Computed values

## MgO in Fm-3m
DFT-LDA results
volume of the unit cell (8 atoms): 73.38 Å³

## ScSb3S6 in R-3
SevenNet-l3i5 (machine-learned potential) results
volume of the conventional unit cell (hexagonal axes): 1605 Å³
number of formula units Z: 6

## TiGa3 in Pm-3m
r2SCAN meta-GGA results
volume of the conventional unit cell: 61.68 Å³
number of atoms in the cell: 4
volume per atom: 15.42 Å³

## BaBeH4 in Pnma, no. 62
r2SCAN meta-GGA results
cell volume (Z = 4): 300.5 Å³

## FeCrO3 in R32, no. 155
r2SCAN+U results
unit cell volume (hexagonal axes, 30 atoms): 298.5 Å³
volume per atom: 9.950 Å³

## HfMoPtS6 in P3m1, no. 156
DFT-LDA results
unit cell volume: 163.1 Å³
number of atoms in the cell: 9

## Ru2CuNiAl4 in P4mm, no. 99
MACE-MPA-0 (machine-learned potential) results
cell volume V (8 atoms): 105.0 Å³
volume per atom: 13.12 Å³

## Hf10MoWCu4 in Cmmm, no. 65
MACE-MPA-0 (machine-learned potential) results
remark: doubtful: it relaxed to a cell whose proportions differ from the given one's by over 8%
unit-cell volume: 599.6 Å³
number of formula units Z: 2